Calculated properties

Task: estimate the r2SCAN result for ZnAl$_2$Se$_3$S (P1) (remark: signs depend on the cell's orientation).
Answer: electronic EO coefficient r$_{41}$^el 1.67 pm/V, electronic EO coefficient r$_{52}$^el 1.67 pm/V, electronic EO coefficient r$_{63}$^el 1.67 pm/V, electronic EO coefficient r$_{51}$^el -0.22 pm/V, electronic EO coefficient r$_{43}$^el 0.18 pm/V and electronic EO coefficient r$_{42}$^el 0.15 pm/V

Q: What does PBEsol give for CdTiGa$_2$ (P4/mmm)?
A: The incompressibility is 105 GPa.

Q: What does r2SCAN+rVV10 give for CrTa$_2$Se$_6$ (C2/m)?
A: The shear modulus μ is 21.1 GPa, the Young's modulus E is 53.2 GPa, the Poisson ratio (ν) is 0.26, the theoretical density is 7.22 g cm⁻³, the inverse volume compressibility is 31.2 GPa and the universal elastic anisotropy (A$_U$) is 5.9.

Task: estimate the r2SCAN result for Ag$_5$AsS$_5$ (C2/m).
Answer: worst-axis ρ$_{0λ}$ 29.4 ×10⁻¹⁶ Ω m²